crystal; symmetry; case; functional; remark; result
Ba2TiO4; P21/c; electrons; r2SCAN with spin–orbit coupling; -; "thermopower at 600 K for a doping level of 1e+18 cm⁻³ -675 μV/K; thermopower at 600 K for a doping level of 1e+19 cm⁻³ -478 μV/K; thermopower at 600 K for a doping level of 1e+20 cm⁻³ -289 μV/K; thermopower at 600 K for a doping level of 1e+21 cm⁻³ -136 μV/K"
Al₄Ba₃O₉; P-1; mobile holes (h⁺); HSE06 with spin–orbit coupling; The holes are so heavy that they may hop rather than move in bands, which the calculation assumes; "thermopower at 600 K for a doping level of 1e+18 cm⁻³ 766 μV/K; thermopower at 600 K for a doping level of 1e+19 cm⁻³ 568 μV/K; thermopower at 600 K for a doping level of 1e+20 cm⁻³ 370 μV/K; thermopower at 600 K for a doping level of 1e+21 cm⁻³ 174 μV/K"
cubic perovskite CdCsF₃; -; mobile holes (h⁺); r2SCAN with spin–orbit coupling; -; "thermopower at 600 K for a doping level of 1e+18 cm⁻³ 756 μV/K; thermopower at 600 K for a doping level of 1e+19 cm⁻³ 558 μV/K; thermopower at 600 K for a doping level of 1e+20 cm⁻³ 360 μV/K; thermopower at 600 K for a doping level of 1e+21 cm⁻³ 162 μV/K"
Bi₄Ca₃Ba₂; P2₁/c; mobile holes (h⁺); HSE06 with spin–orbit coupling; -; "thermopower at 600 K for a doping level of 1e+18 cm⁻³ 193 μV/K; thermopower at 600 K for a doping level of 1e+19 cm⁻³ 300 μV/K; thermopower at 600 K for a doping level of 1e+20 cm⁻³ 161 μV/K; thermopower at 600 K for a doping level of 1e+21 cm⁻³ 27 μV/K"
InAsS4; I-4; holes; r2SCAN with spin–orbit coupling; -; "thermopower at 600 K for a doping level of 1e+18 cm⁻³ 743 μV/K; thermopower at 600 K for a doping level of 1e+19 cm⁻³ 545 μV/K; thermopower at 600 K for a doping level of 1e+20 cm⁻³ 352 μV/K; thermopower at 600 K for a doping level of 1e+21 cm⁻³ 184 μV/K"
Na₅P₃O₁₀; C2/c; n-type carriers; r2SCAN with spin–orbit coupling; -; "thermopower at 600 K for a doping level of 1e+18 cm⁻³ -498 μV/K; thermopower at 600 K for a doping level of 1e+19 cm⁻³ -302 μV/K; thermopower at 600 K for a doping level of 1e+20 cm⁻³ -127 μV/K"
Cu3VO4; I-42m; electrons; r2SCAN with spin–orbit coupling; The undoped crystal's own electrons and holes change the coefficient by 10 μV/K or more up to 10¹⁹ per cm³ at 600 K and up to 10¹⁹ at 900 K, and the second set's often at heavier doping and lower temperature too. Those values hang on the gap, and on giving electrons and holes the same relaxation time. r2SCAN usually makes a gap too narrow. HSE06 gives these bands a gap of 1.79 eV; "thermopower at 600 K for a doping level of 1e+18 cm⁻³ -283 μV/K; thermopower at 600 K for a doping level of 1e+19 cm⁻³ -295 μV/K; thermopower at 600 K for a doping level of 1e+20 cm⁻³ -142 μV/K; thermopower at 600 K for a doping level of 1e+21 cm⁻³ -54 μV/K"
I-WCu₂Se₄; -; n-type carriers; r2SCAN with spin–orbit coupling; The undoped crystal's own electrons and holes change the coefficient by 10 μV/K or more up to 10¹⁸ per cm³ at 900 K, and the second set's often at heavier doping and lower temperature too. Those values hang on the gap, and on giving electrons and holes the same relaxation time. r2SCAN usually makes a gap too narrow. HSE06 gives these bands a gap of 1.89 eV; "thermopower at 600 K for a doping level of 1e+18 cm⁻³ -773 μV/K; thermopower at 600 K for a doping level of 1e+19 cm⁻³ -575 μV/K; thermopower at 600 K for a doping level of 1e+20 cm⁻³ -378 μV/K; thermopower at 600 K for a doping level of 1e+21 cm⁻³ -194 μV/K"
α-ThP₂O₇; -; n-type carriers; r2SCAN with spin–orbit coupling; The electrons are so heavy that they may hop rather than move in bands, which the calculation assumes; "thermopower at 600 K for a doping level of 1e+18 cm⁻³ -883 μV/K; thermopower at 600 K for a doping level of 1e+19 cm⁻³ -686 μV/K; thermopower at 600 K for a doping level of 1e+20 cm⁻³ -488 μV/K; thermopower at 600 K for a doping level of 1e+21 cm⁻³ -293 μV/K"
RbNaTiO3; C2/c; holes; HSE06 with spin–orbit coupling; -; "thermopower at 600 K for a doping level of 1e+18 cm⁻³ 833 μV/K; thermopower at 600 K for a doping level of 1e+19 cm⁻³ 635 μV/K; thermopower at 600 K for a doping level of 1e+20 cm⁻³ 438 μV/K; thermopower at 600 K for a doping level of 1e+21 cm⁻³ 245 μV/K"
ZnGeAsP; I212121; electrons; HSE06 with spin–orbit coupling; -; "thermopower at 600 K for a doping level of 1e+18 cm⁻³ -615 μV/K; thermopower at 600 K for a doping level of 1e+19 cm⁻³ -418 μV/K; thermopower at 600 K for a doping level of 1e+20 cm⁻³ -234 μV/K; thermopower at 600 K for a doping level of 1e+21 cm⁻³ -94 μV/K"
Cs2Al2O(AsO4)2; P-1; holes; HSE06 with spin–orbit coupling; The holes are so heavy that they may hop rather than move in bands, which the calculation assumes; "thermopower at 600 K for a doping level of 1e+18 cm⁻³ 838 μV/K; thermopower at 600 K for a doping level of 1e+19 cm⁻³ 639 μV/K; thermopower at 600 K for a doping level of 1e+20 cm⁻³ 441 μV/K; thermopower at 600 K for a doping level of 1e+21 cm⁻³ 243 μV/K"
Ba₄AsPO; Cmcm; n-type carriers; HSE06 with spin–orbit coupling; -; "thermopower at 600 K for a doping level of 1e+18 cm⁻³ -443 μV/K; thermopower at 600 K for a doping level of 1e+19 cm⁻³ -250 μV/K; thermopower at 600 K for a doping level of 1e+20 cm⁻³ -94 μV/K"
CdI2-type HfSe₂; -; mobile holes (h⁺); HSE06 with spin–orbit coupling; -; "thermopower at 600 K for a doping level of 1e+18 cm⁻³ 561 μV/K; thermopower at 600 K for a doping level of 1e+19 cm⁻³ 366 μV/K; thermopower at 600 K for a doping level of 1e+20 cm⁻³ 187 μV/K; thermopower at 600 K for a doping level of 1e+21 cm⁻³ 57 μV/K"
rhombohedral NdOF; R-3m; electrons; r2SCAN with spin–orbit coupling; -; "thermopower at 600 K for a doping level of 1e+18 cm⁻³ -708 μV/K; thermopower at 600 K for a doping level of 1e+19 cm⁻³ -510 μV/K; thermopower at 600 K for a doping level of 1e+20 cm⁻³ -312 μV/K; thermopower at 600 K for a doping level of 1e+21 cm⁻³ -118 μV/K"
orthorhombic-I ZrO₂; Pbca; n-type carriers; r2SCAN with spin–orbit coupling; -; "thermopower at 600 K for a doping level of 1e+18 cm⁻³ -702 μV/K; thermopower at 600 K for a doping level of 1e+19 cm⁻³ -504 μV/K; thermopower at 600 K for a doping level of 1e+20 cm⁻³ -310 μV/K; thermopower at 600 K for a doping level of 1e+21 cm⁻³ -137 μV/K"
BiCoTi; F-43m; n-type carriers; HSE06 with spin–orbit coupling; -; "thermopower at 600 K for a doping level of 1e+18 cm⁻³ -724 μV/K; thermopower at 600 K for a doping level of 1e+19 cm⁻³ -525 μV/K; thermopower at 600 K for a doping level of 1e+20 cm⁻³ -328 μV/K; thermopower at 600 K for a doping level of 1e+21 cm⁻³ -145 μV/K"
baddeleyite-type TiO₂; -; n-type carriers; r2SCAN with spin–orbit coupling; -; "thermopower at 600 K for a doping level of 1e+18 cm⁻³ -835 μV/K; thermopower at 600 K for a doping level of 1e+19 cm⁻³ -636 μV/K; thermopower at 600 K for a doping level of 1e+20 cm⁻³ -438 μV/K; thermopower at 600 K for a doping level of 1e+21 cm⁻³ -242 μV/K"
hexagonal Rb3Bi; P63/mmc; electrons; r2SCAN with spin–orbit coupling; The undoped crystal's own electrons and holes change the coefficient by 10 μV/K or more up to 10¹⁸ per cm³ at 300 K, up to 10¹⁹ at 600 K and up to 10¹⁹ at 900 K, and the second set's often at heavier doping and lower temperature too. Those values hang on the overlap, and on giving electrons and holes the same relaxation time. r2SCAN can close a real gap. HSE06 gives these bands no gap; "thermopower at 600 K for a doping level of 1e+18 cm⁻³ -70 μV/K; thermopower at 600 K for a doping level of 1e+19 cm⁻³ -71 μV/K; thermopower at 600 K for a doping level of 1e+20 cm⁻³ -51 μV/K"
B₂S₂O₉; C2; mobile holes (h⁺); HSE06 with spin–orbit coupling; -; "thermopower at 600 K for a doping level of 1e+18 cm⁻³ 795 μV/K; thermopower at 600 K for a doping level of 1e+19 cm⁻³ 597 μV/K; thermopower at 600 K for a doping level of 1e+20 cm⁻³ 399 μV/K; thermopower at 600 K for a doping level of 1e+21 cm⁻³ 208 μV/K"
PdTa₂Se₂S₄; C2/m; n-type carriers; r2SCAN with spin–orbit coupling; The undoped crystal's own electrons and holes change the coefficient by 10 μV/K or more up to 10²¹ per cm³ at 300 K, up to 10²¹ at 600 K and up to 10²¹ at 900 K, and the second set's often at heavier doping and lower temperature too. Those values hang on the overlap, and on giving electrons and holes the same relaxation time. r2SCAN can close a real gap. HSE06 gives these bands no gap; "thermopower at 600 K for a doping level of 1e+18 cm⁻³ -21 μV/K; thermopower at 600 K for a doping level of 1e+19 cm⁻³ -21 μV/K; thermopower at 600 K for a doping level of 1e+20 cm⁻³ -22 μV/K; thermopower at 600 K for a doping level of 1e+21 cm⁻³ -12 μV/K"
Sc₃O₇P; R3m; n-type carriers; r2SCAN with spin–orbit coupling; -; "thermopower at 600 K for a doping level of 1e+18 cm⁻³ -799 μV/K; thermopower at 600 K for a doping level of 1e+19 cm⁻³ -601 μV/K; thermopower at 600 K for a doping level of 1e+20 cm⁻³ -402 μV/K; thermopower at 600 K for a doping level of 1e+21 cm⁻³ -198 μV/K"
InN₂H₅F₂; P2₁/c; mobile holes (h⁺); r2SCAN with spin–orbit coupling; -; "thermopower at 600 K for a doping level of 1e+18 cm⁻³ 724 μV/K; thermopower at 600 K for a doping level of 1e+19 cm⁻³ 526 μV/K; thermopower at 600 K for a doping level of 1e+20 cm⁻³ 328 μV/K; thermopower at 600 K for a doping level of 1e+21 cm⁻³ 128 μV/K"
Sr4MgRe2O12; R-3m; electrons; r2SCAN with spin–orbit coupling; -; "thermopower at 600 K for a doping level of 1e+18 cm⁻³ -779 μV/K; thermopower at 600 K for a doping level of 1e+19 cm⁻³ -580 μV/K; thermopower at 600 K for a doping level of 1e+20 cm⁻³ -382 μV/K; thermopower at 600 K for a doping level of 1e+21 cm⁻³ -185 μV/K"